MgZn2P2 [P-3m1, No. 164]
functional: r2SCAN meta-GGA
mean phonon frequency (Mg): 172 cm-1
mean phonon frequency (Zn): 137 cm-1
mean phonon frequency (P): 260 cm-1